Compound; Symmetry; Functional; Bulk modulus [GPa]
Hf5NbSi4; P4/m; DFT (r2SCAN); 159
Ta4Pd3Pt; Fmm2; MACE-MPA-0 (machine-learned potential); 210